First-principles data

According to DFT (r2SCAN), LiBeP (P4/nmm) (temperature: 600, doping: 20) has a p-type S²σ along the best axis normalized to the polycrystalline value of 1.36.

At the DFT (r2SCAN) level, LiMgP (P4/nmm) (temperature: 600, doping: 20) shows a p-type S²σ along the best axis normalized to the polycrystalline value of 1.31.